* CrTa12 (space group R-3m): r²SCAN real part of the relative permittivity at 633 nm -3.0, ε_2 at 633 nm 34
* Ta2ZnO6 (space group Pbcn), Mn_Zn: r²SCAN with HSE06 band edges emission linewidth at 300 K for electron capture by the +2 charge state 0.72 eV
* Cu2TiSe3 (space group C2/m): r²SCAN+rVV10 lattice thermal conductivity along the a axis at 300 K from the Boltzmann transport equation with r2SCAN 2.32 W/(m K), component of the lattice thermal conductivity tensor along b at 300 K (DFT-r2SCAN, BTE) 3.26 W/(m K), lattice thermal conductivity along the c axis at 300 K (BTE, r2SCAN) 2.14 W/(m K), phonon mean free path at 50% cumulative lattice thermal conductivity at 300 K (BTE, r2SCAN) 59.0 nm, direction-averaged phonon thermal conductivity of the isotopically pure crystal at 300 K from the Boltzmann transport equation with r2SCAN 2.61 W/(m K), Γ_4ph/Γ_total of heat-carrying phonons at 300 K (r2SCAN, BTE) 7.7 %
* HfScB4 (space group P6/mmm): r²SCAN hyperbolic window width 0.00 eV, ⟨ε_2^inter⟩ (800–2500 nm) 9.1
* tetragonal SiS2 (space group I-42d), 600 K: r²SCAN cubic-to-harmonic force ratio in percent at classical thermal displacements 21, percentage contribution of four-phonon processes to the scattering of heat-carrying phonons 18, coherences' conductivity κ_C as a percentage of total lattice thermal conductivity 3
* Pb4Ca2Se3S3 (space group Pmmm): LAK energy at which optical absorption first reaches 10 per micrometre 2.603 eV, reflectance R at λ = 589 nm 31.07 %, optical constant n at 589 nm 3.518, imaginary refractive index (589 nm) 0.033, optical constant n at 193 nm 1.333, imaginary refractive index (193 nm) 2.079
* Ga4AgNi3La2 (space group P-4m2): r²SCAN C11 152 GPa, C12 55.5 GPa, C13 93.2 GPa, C33 123 GPa, C44 38.2 GPa, C66 4.9 GPa
* HfSn2GeO6 (space group R3): HSE12 calculated E_g^dir 3.929 eV
* Al2CuPt2Ru (space group P-4m2), neutral V_Al (site 2 of 2), vs. pure elements, 24 atoms/cell: vdW-DF2 (remark: doubtful: it includes the strain energy of another functional's geometry) defect formation energy 2.27 eV
* rhombohedral Ba3P2O8(0001)/cubic CdTe(100) heterointerface, fit 3: r²SCAN+rVV10 with HSE06 band edges barrier height for holes going from Ba3P2O8 to CdTe -1.56 eV, barrier height for electrons going from CdTe to Ba3P2O8 4.20 eV
* Sn5In3 (space group Pmmm), neutral Sn_i, Sn-rich case, periodic cell with 32 atoms: BEEF-vdW (remark: doubtful: it includes the strain energy of another functional's geometry) defect formation energy 2.19 eV
* Sc6Au5In (space group Immm): r²SCAN mean atomic volume 19.8 Å3/atom